Calculated properties

ordered WSe₀.₅S₁.₅ in Pm, #6, vacant sulfur site (VS), 1b position, fractional coordinates 0.33, 0.5, 0.24; r2SCAN+rVV10 with HSE06 band edges; E_ZPL (hole capture, initial charge -1) 1.02 eV; lattice reorganization energy λ (h⁺ capture, initial q = -1) 0.10 eV; mean phonon energy of the q → q + 1 hole-capture transition with q = -1 20 meV; Huang–Rhys factor S (lower bound, hole capture, q = -1) 4.9; classical activation barrier to radiationless hole capture at a centre of charge -1 2.16 eV; peak emission energy Eem for hole capture at charge -1 (if radiative) 0.92 eV
Cd3ZnTe4 in I-42m, Te vacancy; r2SCAN+rVV10 with HSE06 band edges; E_ZPL (hole capture, initial charge +1) 1.15 eV; mean phonon energy of the q → q + 1 hole-capture transition with q = +1 7 meV; classical activation barrier to radiationless hole capture at a centre of charge +1 0.00 eV
ordered Ga₀.₂Al₀.₈P in Imm2, #44, phosphorus self-interstitial (Pᵢ); r2SCAN with HSE06 band edges; E_ZPL (hole capture, initial charge 0) 1.27 eV; lattice reorganization energy λ (h⁺ capture, initial q = 0) 1.00 eV
GaAl7O12 in R-3, Mg on Al's site, site 18f at 0.0 0.5 0.15; r2SCAN with HSE06 band edges (remark: further charges may be stable); ZPL position for electron capture by a center of charge 0 5.82 eV; lattice relaxation energy for electron capture by the 0 charge state 1.39 eV; mean phonon energy ħω for electron capture at q = 0 74 meV; lower bound on the Huang–Rhys factor S for electron capture in charge state 0 18.9; classical energy barrier to non-radiative electron capture by the defect in charge state 0 3.52 eV; emission peak energy for radiative electron capture in charge state 0 4.43 eV
ordered Hg₀.₅Cd₀.₅O in R-3m, #166, nickel incorporated on the cadmium sublattice (NiCd); r2SCAN with HSE06 band edges; ZPL position for electron capture by a center of charge +1 0.98 eV; lattice relaxation energy for electron capture by the +1 charge state 0.56 eV; mean phonon energy ħω for electron capture at q = +1 52 meV; lower bound on the Huang–Rhys factor S for electron capture in charge state +1 10.7; classical energy barrier to non-radiative electron capture by the defect in charge state +1 0.08 eV
I-copper tungsten sulfide in I-42m, #121, vacant sulfur site (VS); r2SCAN+rVV10 with HSE06 band edges; ZPL position for electron capture by a center of charge +1 1.93 eV; lattice relaxation energy for electron capture by the +1 charge state 0.30 eV; mean phonon energy ħω for electron capture at q = +1 13 meV; lower bound on the Huang–Rhys factor S for electron capture in charge state +1 23.7; classical energy barrier to non-radiative electron capture by the defect in charge state +1 2.21 eV; emission peak energy for radiative electron capture in charge state +1 1.63 eV
Hf₂TiS₆ in C2/m, #12, fluorine incorporated on the sulfur sublattice (FS), 4i Wyckoff site with reduced coordinates (0.37, 0, 0.98); r2SCAN+rVV10 with HSE06 band edges (remark: further charges may be stable); E_ZPL (hole capture, initial charge 0) 0.95 eV; lattice reorganization energy λ (h⁺ capture, initial q = 0) 0.34 eV; mean phonon energy of the q → q + 1 hole-capture transition with q = 0 33 meV; Huang–Rhys factor S (lower bound, hole capture, q = 0) 10.3; classical activation barrier to radiationless hole capture at a centre of charge 0 0.27 eV; peak emission energy Eem for hole capture at charge 0 (if radiative) 0.61 eV
MgZn₂Se₃ in Cc, #9, vacant magnesium site (VMg); r2SCAN with HSE06 band edges; ZPL position for electron capture by a center of charge -1 1.38 eV; lattice relaxation energy for electron capture by the -1 charge state 0.42 eV; mean phonon energy ħω for electron capture at q = -1 22 meV; lower bound on the Huang–Rhys factor S for electron capture in charge state -1 18.7; classical energy barrier to non-radiative electron capture by the defect in charge state -1 0.55 eV; emission peak energy for radiative electron capture in charge state -1 0.96 eV